Calculated properties

ThN(111) deposited on PbF2(111) / r²SCAN+rVV10 / shortest distance across the interface: 2.22 angstrom / dipole potential step across the interface: 0.0340 eV
Fe3C(110) deposited on Mg3Sb2(10-11) / r²SCAN+rVV10 / shortest distance across the interface: 2.29 angstrom / dipole potential step across the interface: 0.92 eV
In(110) deposited on BaS(100) / r²SCAN+rVV10 / shortest distance across the interface: 2.66 angstrom / dipole potential step across the interface: 1.38 eV
LaSb(100) deposited on CaF2(111) / r²SCAN+rVV10 / shortest distance across the interface: 2.48 angstrom / dipole potential step across the interface: 0.847 eV